Al2Si2O7 (C2/c)
functional: r2SCAN, harmonic
upper-to-lower edge frequency ratio of the lowest phonon band gap (r2SCAN, 1 if no gap): 1.06
zero-point energy (ZPE) calculated with r2SCAN: 100.2 meV atom⁻¹
lattice vibrational entropy (r2SCAN, T = 298 K): 132 J/(mol K)
measured: Al2Si2O7 (phase not stated): standard entropy 32.612 cal/(mol K) (298 K)

AgTmTe2 (P3m1), element: Te
functional: r2SCAN+rVV10, harmonic
upper-to-lower edge frequency ratio of the lowest phonon band gap (r2SCAN, 1 if no gap): 1
zero-point energy (ZPE) calculated with r2SCAN: 17.4 meV atom⁻¹
lattice vibrational entropy (r2SCAN, T = 298 K): 194.0 J/(mol K)
Te phonon band center from r2SCAN: 107 1/cm
r²SCAN average force constant of tellurium: 98 N/m
single-axis r.m.s. atomic displacement √⟨u²⟩ of Te at T = 0 K (r2SCAN meta-GGA): 0.041 Å

In2VO8As (Amm2)
functional: r2SCAN, harmonic
upper-to-lower edge frequency ratio of the lowest phonon band gap (r2SCAN, 1 if no gap): 1.29
zero-point energy (ZPE) calculated with r2SCAN: 73.5 meV atom⁻¹
lattice vibrational entropy (r2SCAN, T = 298 K): 232 J/(mol K)

Ti15PtO32 (P-4m2)
functional: r2SCAN, harmonic
upper-to-lower edge frequency ratio of the lowest phonon band gap (r2SCAN, 1 if no gap): 1
zero-point energy (ZPE) calculated with r2SCAN: 72.1 meV atom⁻¹
lattice vibrational entropy (r2SCAN, T = 298 K): 816 J/(mol K)

Cu3BaS3 (Pm-3n), element: Ba
functional: r2SCAN, harmonic
upper-to-lower edge frequency ratio of the lowest phonon band gap (r2SCAN, 1 if no gap): 1.21
zero-point energy (ZPE) calculated with r2SCAN: 30.5 meV atom⁻¹
lattice vibrational entropy (r2SCAN, T = 298 K): 266.0 J/(mol K)
Ba phonon band center from r2SCAN: 45 1/cm
r²SCAN average force constant of barium: 19 N/m

W7Ta (P4/mmm)
functional: r2SCAN, harmonic
upper-to-lower edge frequency ratio of the lowest phonon band gap (r2SCAN, 1 if no gap): 1
zero-point energy (ZPE) calculated with r2SCAN: 30.6 meV atom⁻¹
lattice vibrational entropy (r2SCAN, T = 298 K): 257.6 J/(mol K)

InY4N3 (P6_3/mmc)
functional: r2SCAN, harmonic
upper-to-lower edge frequency ratio of the lowest phonon band gap (r2SCAN, 1 if no gap): 1.1
zero-point energy (ZPE) calculated with r2SCAN: 46.7 meV atom⁻¹
lattice vibrational entropy (r2SCAN, T = 298 K): 210.4 J/(mol K)

AuBe4Cu9Si4B2S20 (I-4), element: Au
functional: r2SCAN, harmonic
upper-to-lower edge frequency ratio of the lowest phonon band gap (r2SCAN, 1 if no gap): 1.09
zero-point energy (ZPE) calculated with r2SCAN: 53.9 meV atom⁻¹
lattice vibrational entropy (r2SCAN, T = 298 K): 972 J/(mol K)
Au phonon band center from r2SCAN: 49 1/cm
r²SCAN average force constant of gold: 57 N/m
single-axis r.m.s. atomic displacement √⟨u²⟩ of Au at T = 0 K (r2SCAN meta-GGA): 0.0481 Å

Hf2KSe4 (Cmcm)
functional: r2SCAN+rVV10, harmonic
upper-to-lower edge frequency ratio of the lowest phonon band gap (r2SCAN, 1 if no gap): 1.06
zero-point energy (ZPE) calculated with r2SCAN: 24.2 meV atom⁻¹
lattice vibrational entropy (r2SCAN, T = 298 K): 281.4 J/(mol K)

NiAs-type vanadium monotelluride (VTe) (P6_3/mmc)
functional: harmonic phonons (r2SCAN, with PBEsol+U's Born charges)
upper-to-lower edge frequency ratio of the lowest phonon band gap (r2SCAN, 1 if no gap): 1.05
zero-point energy (ZPE) calculated with r2SCAN: 28.0 meV atom⁻¹
lattice vibrational entropy (r2SCAN, T = 298 K): 70.6 J/(mol K)
molar heat capacity at constant volume at 298 K (harmonic, r²SCAN): 47.6 J/(mol K)

Ti2Sc2O7 (C2/m)
functional: r2SCAN, harmonic
upper-to-lower edge frequency ratio of the lowest phonon band gap (r2SCAN, 1 if no gap): 1.02
zero-point energy (ZPE) calculated with r2SCAN: 72.0 meV atom⁻¹
lattice vibrational entropy (r2SCAN, T = 298 K): 194 J/(mol K)

zinc-blende aluminum arsenide (AlAs), element: Al
functional: r2SCAN+rVV10, harmonic
upper-to-lower edge frequency ratio of the lowest phonon band gap (r2SCAN, 1 if no gap): 1.52
zero-point energy (ZPE) calculated with r2SCAN: 44.9 meV atom⁻¹
lattice vibrational entropy (r2SCAN, T = 298 K): 53.0 J/(mol K)
Al phonon band center from r2SCAN: 305 1/cm
r²SCAN average force constant of aluminum: 163 N/m
single-axis r.m.s. atomic displacement √⟨u²⟩ of Al at T = 0 K (r2SCAN meta-GGA): 0.0514 Å
measured: standard entropy 60.2 J/(mol K) (cubic, 298 K)